First-principles data

compound  theory  remark  result
tetragonal BaTiO3(100)/cubic ZnCr2O4(100) interface  r2SCAN+rVV10 with HSE06 band edges  -  VBO (BaTiO3 − ZnCr2O4) 0.42 eV; CBO (BaTiO3 − ZnCr2O4) -0.55 eV
orthorhombic AlInN2(010) [wurtzite (10-10)]/cubic CaTe(100) interface  r2SCAN+rVV10 with HSE06 band edges  -  VBO (AlInN2 − CaTe) -0.692 eV; CBO (AlInN2 − CaTe) -0.201 eV
rhombohedral RbLuS2(0001)/cubic CaF2(111) interface  r2SCAN+rVV10 with HSE06 band edges  -  VBO (RbLuS2 − CaF2) 7.78 eV; CBO (RbLuS2 − CaF2) 1.52 eV
cubic LiI(110)/tetragonal CuAlTe2(110) interface  r2SCAN+rVV10 with HSE06 band edges  -  VBO (LiI − CuAlTe2) -1.82 eV; CBO (LiI − CuAlTe2) 1.03 eV
monoclinic XeF4(10-2)/TiO2(112) (I4_1/amd) interface  r2SCAN+rVV10 with HSE06 band edges  -  VBO (XeF4 − TiO2) -0.52 eV; CBO (XeF4 − TiO2) 0.53 eV
orthorhombic YF3(101)/cubic Si(111) interface  r2SCAN+rVV10 with HSE06 band edges  -  VBO (YF3 − Si) -7.28 eV; CBO (YF3 − Si) 1.92 eV
cubic SrZrO3(110)/rhombohedral KSmS2(10-14) interface  r2SCAN+rVV10 with HSE06 band edges  4f levels left out  VBO (SrZrO3 − KSmS2) -1.66 eV; CBO (SrZrO3 − KSmS2) 0.09 eV
cubic LiI(100)/tetragonal SnO2(110) interface, lattice match 2  r2SCAN+rVV10 with HSE06 band edges  -  VBO (LiI − SnO2) 2.22 eV; CBO (LiI − SnO2) 4.33 eV
cubic NaBr(110)/monoclinic As2S3(010) interface  r2SCAN+rVV10 with HSE06 band edges  -  VBO (NaBr − As2S3) -0.447 eV; CBO (NaBr − As2S3) 2.19 eV
hexagonal CdSe(0001)A/monoclinic Ga4GeO8(20-1) interface  r2SCAN+rVV10 with HSE06 band edges  -  VBO (CdSe − Ga4GeO8) 2.58 eV; CBO (CdSe − Ga4GeO8) -0.21 eV
cubic RbF(100)/orthorhombic Ta3N5(001) interface  r2SCAN+rVV10 with HSE06 band edges  -  VBO (RbF − Ta3N5) -4.08 eV; CBO (RbF − Ta3N5) 1.43 eV
trigonal La2O2Se(0001)/tetragonal BaO2(110) interface  r2SCAN+rVV10 with HSE06 band edges  -  VBO (La2O2Se − BaO2) 0.948 eV; CBO (La2O2Se − BaO2) 0.352 eV
tetragonal BiOF(001)/cubic Ge(100) interface  r2SCAN+rVV10 with HSE06 band edges  -  VBO (BiOF − Ge) -3.55 eV; CBO (BiOF − Ge) -0.0191 eV
orthorhombic BaBr2(100)/tetragonal SnO2(100) interface  r2SCAN+rVV10 with HSE06 band edges  -  VBO (BaBr2 − SnO2) 1.48 eV; CBO (BaBr2 − SnO2) 3.82 eV
tetragonal AlInAs2(100) [zincblende (110)]/cubic GaSb(110) interface  r2SCAN+rVV10 with dielectric-dependent hybrid r2SCAN band edges  not checked against measurements  VBO (AlInAs2 − GaSb) -0.98 eV; CBO (AlInAs2 − GaSb) 0.04 eV
cubic RuSi(100)/tetragonal MgF2(100) interface  r2SCAN+rVV10 with HSE06 band edges  -  VBO (RuSi − MgF2) 6.43 eV; CBO (RuSi − MgF2) -2.51 eV